DFT results

harmonic phonons in HSE06 (as a correction to r2SCAN's, with PBEsol+U's Born charges) run on alpha-NaFeO2 in R-3m finished: mean phonon wavenumber at the HSE06 level = 325 cm-1, vibrational zero-point energy (ZPE) with the HSE06 hybrid functional = 60.4 meV/atom, phonon ω_min over cell-doubling q (HSE06, < 0 if imaginary) = 82 cm-1, maximum phonon frequency (HSE06) = 589 cm-1, average force constant of iron (HSE06) = 231.9 N/m